## DyFe5B2 (Immm)
r²SCAN results
remark: 4f levels left out
calculated electronic band gap: 0.00 eV

## mercury molybdenum oxide Hg2Mo2O7 (P-1, no. 2), Ag substituting for Hg (Ag(Hg)) (site 2 of 2), substituted fraction x = 1/8
HSE06 results
calculated width of the largest electronic gap close to EF: 1.204 eV
calculated energy of the lowest unoccupied state relative to the highest occupied state: 0.962 eV
total spin moment per cell: 1 μB
maximum local spin moment: 0.136 μB

## HfSnSi2O7 (C2), O vacancy, site 4c at 0.14 0.19 0.26
r2SCAN with HSE06 band edges results
number of unpaired electrons in the +2 charge state: 0.00
number of unpaired electrons in the 0 charge state: 0.00
number of unpaired electrons in the -1 charge state: 1
number of unpaired electrons in the -2 charge state: 0.00

## intermetallic ScNi7 (P-6m2, no. 187)
r²SCAN results
Sc 3d partial density of states at the Fermi level per eV per Sc atom: 0.18
Ni 3d partial density of states at the Fermi level per eV per Ni atom: 1.38

## ZrAc2N2S2 (I4/mmm, no. 139)
r²SCAN results
convex hull distance ΔE_hull: 0.0 meV/atom
E_coh: 6.18 eV per atom
mass density: 7.38 g/cm3
heat of formation with spin-orbit effects included: -2.146 eV per atom

## PdCaTeO6 (P-31c, no. 163)
r²SCAN results
formation energy: -1.52 eV per atom

## Mn2Pt9Bi (P4/mmm)
r²SCAN results
mean Mn Bader volume: 9.6 Å³
mean Pt Bader volume: 17.2 Å³
mean Bi Bader volume: 16.5 Å³

## EuSbO2Cl (Cmcm)
r2SCAN+U results
average spin moment per Eu atom including induced moments: 6.99 μB